DFT-r2SCAN run on In5P3AsSb [R3m] finished: volume of the conventional unit cell (hexagonal axes) = 841.6 Å³, number of formula units Z = 3
DFT (LDA) run on KHg2InSe4 [I222] (remark: doubtful: it relaxed to a cell whose proportions differ from the given one's by over 8%) finished: volume of the conventional unit cell (16 atoms) = 451.6 Å³, volume per atom = 28.23 Å³
r²SCAN+SOC run on Pd4NbHf [Pmmm, No. 47] finished: volume of the conventional unit cell (Z = 1) = 98.06 Å³, volume per atom = 16.34 Å³
DFT-r2SCAN run on AlZnBTe4 [I-4, No. 82] finished: volume of the conventional unit cell (14 atoms) = 397.5 Å³
r²SCAN+U run on FeLuTeO6 [P-31c, No. 163] finished: volume of the conventional unit cell = 217.6 Å³, number of atoms in the cell = 18
DFT-PBE run on SnCaLi2 [P63/mmc, No. 194] finished: volume of the conventional unit cell (Z = 2) = 207.0 Å³, volume per atom = 25.88 Å³
HSE06+D3 run on InCd2AgSe4 [I-42m, No. 121] finished: volume of the conventional unit cell = 437.0 Å³, number of atoms in the cell = 16
DFT-r2SCAN run on B2 ruthenium aluminide [Pm-3m, No. 221] finished: volume of the conventional unit cell = 26.53 Å³, number of formula units Z = 1
OFR2 run on InScLu2O [P4/mmm, No. 123] finished: volume of the conventional unit cell (Z = 1) = 93.63 Å³
LAK run on Hg2CdSe3 [P3m1, No. 156] finished: volume of the conventional unit cell = 186.8 Å³, number of formula units Z = 1
DFT-r2SCAN run on Mg13GeO12 [P63/mmc] finished: volume of the conventional unit cell (Z = 2) = 515.8 Å³
r²SCAN+rVV10 run on TaSn2O6 [P-31c, No. 163] finished: volume of the conventional unit cell = 225.4 Å³, number of formula units Z = 2
DFT-r2SCAN run on NaRbH2 [P4/mmm, No. 123] finished: volume of the conventional unit cell = 85.74 Å³, number of formula units Z = 1
DFT-PBEsol run on MnV2O4 [Fd-3m] (remark: not the ground state) finished: volume of the conventional unit cell (56 atoms) = 592.8 Å³
DFT-r2SCAN run on Be2NiB [Pnma, No. 62] finished: volume of the conventional unit cell = 125.3 Å³, number of formula units Z = 4
r²SCAN+rVV10 run on TlScTe2 [R-3m] finished: volume of the conventional unit cell (hexagonal axes, Z = 3) = 373.3 Å³
r²SCAN+rVV10 run on Na2AuSb [Cmcm] finished: volume of the conventional unit cell = 401.1 Å³, number of formula units Z = 4, volume per atom = 25.07 Å³
DFT-PBE run on SiGe7 [P3m1, No. 156] finished: volume of the conventional unit cell = 187.9 Å³, number of formula units Z = 1
PET-OMat-S (machine-learned potential) run on La2AsSe [P4/mmm, No. 123] finished: volume of the conventional unit cell = 116.0 Å³, number of atoms in the cell = 4
DFT-HSE06 run on Pd3Zr3TiHf2Mg3 [Cmm2, No. 35] finished: volume of the conventional unit cell = 468.4 Å³, number of formula units Z = 2
PBE+D3(BJ) run on ZrSSe [P3m1] finished: volume of the conventional unit cell = 69.25 Å³, number of atoms in the cell = 3
PET-MAD-S 1.6 (machine-learned potential) run on GaTlPAs [Pmm2, No. 25] finished: volume of the conventional unit cell = 100.5 Å³, number of formula units Z = 1
SevenNet-0+D3(BJ) (machine-learned potential) run on LuYO3 [R-3c, No. 167] finished: volume of the conventional unit cell (hexagonal axes) = 414.9 Å³, number of formula units Z = 6
DFT-HSE06 run on AgGaZn5 [P4/mmm] finished: volume of the conventional unit cell = 118.9 Å³, number of atoms in the cell = 7, volume per atom = 16.99 Å³